Calculated properties

DFT (r2SCAN) gives Al3NiTi2 in P6_3/mmc, #194 a bulk modulus of 133 GPa.